Simulation summary

Calculations on monoclinic KCd4V3O12 (Cc) with DFT-r2SCAN yield a calculated band gap of 2.9 eV.
With HSE06 + spin-orbit coupling, we obtain for valence-band holes in rhombohedral LaMg3Bi3 (R-3) a Seebeck coefficient at 300 K (doping 1e+18 per cm³) of 401 μV/K, a Seebeck coefficient at 300 K (doping 1e+19 per cm³) of 209 μV/K and a Seebeck coefficient at 300 K (doping 1e+20 per cm³) of 61 μV/K.
Calculations on Mo6Fe3RhN2 (P21) with DFT-r2SCAN yield a magnetic moment of 0.7 μB per atom.
Calculations on TaPtCu (P-6m2) with DFT-HSE06 yield a calculated band gap of 0.0 eV.
Calculations on tetragonal CaPtZnGe2 (I-4m2) with DFT-r2SCAN yield a states at Fermi level with spin-orbit coupling of 0.30 per eV per atom.
Calculations on rhombohedral Li4CaAs2 (R-3m) with DFT-r2SCAN yield a mean Bader basin volume (Li) of 3.8 Å³, a mean Bader basin volume (Ca) of 14.8 Å³ and a mean Bader basin volume (As) of 47.8 Å³.
With r2SCAN + spin-orbit coupling, we obtain for orthorhombic Hf2TiIn3 (Cmmm) a magnetic anisotropy constant of 0.27 MJ/m³ and a magnetic anisotropy energy of 0.21 meV per magnetic atom.
With DFT-r2SCAN, we obtain for monoclinic LuTaO4 (lutetium tantalate) (P21/c) a mean Bader basin volume (Lu) of 11.8 Å³, a mean Bader basin volume (Ta) of 9.0 Å³ and a mean Bader basin volume (O) of 13.0 Å³.
Calculations on an orthorhombic CaRhIn4(101) slab (Pmma) (outermost layer half a layer of In, subsurface Ca) with DFT-r2SCAN yield a work function of 3.9 eV.
Calculations on monoclinic Y8As3Se4 (C2/m) with r2SCAN+rVV10 yield a plasma frequency of 2.90 eV, a rms Fermi velocity of 4.56 ×10⁵ m/s, a resistivity times mean free path of 29.7 ×10⁻¹⁶ Ω m², a lowest plasma frequency of 2.72 eV, a highest plasma frequency of 3.11 eV and a resistivity times mean free path along best axis of 26.8 ×10⁻¹⁶ Ω m².
Calculations on melt-quenched amorphous B57C25N18 (1.877 g/cc) with r2SCAN+rVV10 (remark: a learned potential made the glass) yield a Cahill-Pohl minimum thermal conductivity at 300 K of 1.6 W/(m K), a Cahill-Pohl minimum thermal conductivity at high temperature of 2.6 W/(m K), a longitudinal speed of sound of 10.2 km/s and a transverse speed of sound of 5.81 km/s.
Calculations on tetragonal V2AuAl (I4/mmm) with DFT-r2SCAN (remark: The state that began with all its spins parallel has lost its moments, and lies 153 meV per spin above this order in r2SCAN, which is far less than parallel spins do in the model. So its spins don't follow the model, and none of these values can be relied on) yield a mean spins with what they induce (V) of 1.68 μB.
With r2SCAN + spin-orbit coupling, we obtain for Li7Ge2 (Cmmm) (remark: The undoped crystal's own electrons and holes change the coefficient by 10 μV/K or more up to 10²¹ per cm³ at 300 K, up to 10²¹ at 600 K and up to 10²¹ at 900 K, and the second set's often at heavier doping and lower temperature too. Those values, of which some even have their sign reversed, hang on the overlap, and on giving electrons and holes the same relaxation time. r2SCAN can close a real gap. HSE06 gives these bands no gap) a undoped Seebeck coefficient with scattering by density of states (300 K) of 3 μV/K, a undoped Seebeck coefficient with scattering by density of states (600 K) of 2 μV/K and a undoped Seebeck coefficient with scattering by density of states (900 K) of -1 μV/K.
With DFT-PBEsol, we obtain for hexagonal YScB4 (P6/mmm) an elastic constant C33 of 362.6 GPa, an elastic constant C44 of 182.1 GPa, a Drude plasma energy (mean over directions) of 5.309 eV, a Drude plasma energy (in the basal plane) of 5.468 eV, a Drude plasma energy (along c) of 4.976 eV and a resistivity times mean free path, ρλ (mean over directions) of 10.60 10⁻¹⁶ Ω m².
Calculations on a tetragonal Fe3Co2Pd(101) slab (P4/mmm) (10.4 Å slab) with r2SCAN+rVV10 yield a magnetic moment of 2.2 μB per atom.
Calculations on orthorhombic Sr2Cu5Ga4 (Fmmm) with DFT-r2SCAN yield a formation energy of -0.3 eV per atom.
Calculations on orthorhombic Sc2C (discandium carbide) (Cmcm) with DFT-r2SCAN yield a unscreened plasma energy of free electrons of 1.94 eV, a least unscreened plasma energy over polarisations of 1.31 eV, a lowest plasmon of 11.84 eV, a sunlight absorbed by an opaque piece of 59 %, a daylight through a 10 nm film of 38 % and a width of hyperbolic range of 0.00 eV.
With DFT-r2SCAN, we obtain for an orthorhombic Ca2Pt2ZnAl(011) slab (Ibam) (outermost layer Pt, subsurface Ca) a tensile surface stress averaged over directions of 0.6 N/m.
Calculations on cubic ZnS (100)/tetragonal HfO2 (100) with r2SCAN+rVV10 yield a work of separation of 1.24 J/m², a shortest distance across of 1.95 Å and an interface dipole of 1.09 eV.
Calculations on rhombohedral Pt7RhO15Cl (R3) with B3LYP yield a formation energy of -0.4 eV per atom.
Calculations on BaZn2Sb2 (Pnma) with DFT-PBEsol yield a bulk modulus of 44 GPa.
With DFT-r2SCAN, we obtain for V5Fe (Cmmm) a formation energy of -0.1 eV per atom.
With DFT-r2SCAN, we obtain for a hexagonal TiReC2(10-11) slab (P63/mmc) a surface energy of 2.1 J/m².
Calculations on orthorhombic RbCaGaF6 (Imma) with DFT-r2SCAN yield an energy above hull of 28 meV/atom, a cohesive energy of 4.62 eV/atom and a density of 3.69 g/cm³.
Calculations on La3Np2O10 (P-1) with r2SCAN+U yield a density of 8.15 g/cm³.
Calculations on monoclinic Zr3Cu2Al4 (C2/m) with DFT-r2SCAN yield an interband ε2 (3 eV) of 12 and an interband ε2 (5 eV) of 12.
With r2SCAN + spin-orbit coupling, we obtain for orthorhombic Bi5Nb3O15 (Pnc2) (remark: The holes are so heavy that they may hop rather than move in bands, which the calculation assumes) a undoped carriers of each sign (900 K) of 4.1e+15 per cm³.
With r2SCAN+rVV10, we obtain for triclinic C16H21ClNRu (P-1) a field gradient Vzz (N) of 2.60 ×10²¹ V/m², a field gradient's asymmetry (N) of 0.78, a quadrupole coupling size (N) of 1.28 MHz, a highest NQR line (N) of 1.21 MHz, a field gradient Vzz (Ru) of -13.0 ×10²¹ V/m² and a field gradient's asymmetry (Ru) of 0.93.
With DFT-PBEsol, we obtain for the point defect Sc_Sn in orthorhombic Cd2SnO4 (cadmium orthostannate) (Pbam) (1 out of 4) a calculated widest gap near the Fermi level of 0.811 eV and a calculated gap between filled and empty levels of 0.000 eV.
With PET-OMat (a learned potential that was trained on PBE), at its own relaxed structure and not DFT's, we obtain for tetragonal MnNi (P4/mmm) (remark: in space group Pm-3m) a formation energy of 0.0 eV per atom.
Calculations on the (10-10) surface of LuCo3B2 (P6/mmm) (ending in B over 2 Co and, on the other side, ending in LuCo over B) with DFT-r2SCAN yield a mean surface energy of 2.62 J/m² and a mean tensile surface stress averaged over directions of 0.4 N/m.
With r2SCAN + spin-orbit coupling, we obtain for C10H19NO6 (P1) a valence spin splitting of 0.00 meV and a conduction spin splitting of 0.00 meV.